First-principles data

[DFT (r2SCAN)] Zn(OH)2 (space group No. 19), at 300 K: frequency below which heat is carried (50%) = 44 cm-1, frequency below which heat is carried (90%) = 86 cm-1
[hybrid DFT (HSE06)] BiInGeO5 (space group C2/c): electronic permittivity = 4.35, refractive index = 2.09, birefringence = 0.051, reflectance below the gap = 0.124, electronic polarisability = 13.6 Å³ per formula unit
[DFT (r2SCAN)] Bi5Ru2O12 (space group No. 12): Neel temperature = 52 K, mean field temperature = 559 K, Curie Weiss temperature = -1.1 K
[hybrid DFT (HSE06)] sphalerite ZnSe, vacancy–In defect pair (Vac_Zn–In_Zn): transition level above valence band (0/-1) = 0.39 eV, transition level below conduction band (0/-1) = 2.03 eV
[DFT (r2SCAN)] Y2CrZnAs2O2 (space group No. 115): width of hyperbolic range = 0.00 eV, mean interband ε2 from 800 to 2500 nm = 6.4
[DFT (r2SCAN)] A15 V3Ge: log moment slope with log volume = -1.94
[hybrid DFT (HSE06)] bismuthinite (Bi2S3) (space group No. 62), H interstitial: transition level above valence band (+1/-1) = 1.80 eV, transition level below conduction band (+1/-1) = 0.19 eV
[DFT (r2SCAN)] Sc4Hf3ZrFe16 (space group P-43m), (111) surface: surface energy = 2.29 J/m2
[DFT (r2SCAN)] Sc3TlB (space group No. 221): formation energy = -0.44 eV/atom
[DFT (r2SCAN)] LiMg4PdAu2 (space group R-3m): volume = 17.0 Å³/atom
[DFT (r2SCAN)] Sc3GaO6 (space group No. 36): gap slope with pressure = 8.9 meV/GPa, theoretical gap slope with log volume = -1.53 eV, theoretical least direct gap slope with log volume = -0.60 eV, hydrostatic bulk modulus = 172 GPa
[DFT (r2SCAN)] ScMgPt6 (space group P4/mmm): unscreened plasma energy of free electrons = 5.44 eV, least unscreened plasma energy over polarisations = 5.09 eV, lowest plasmon = 20.92 eV, sunlight absorbed by an opaque piece = 37 %, daylight through a 10 nm film = 14 %, width of hyperbolic range = 0.00 eV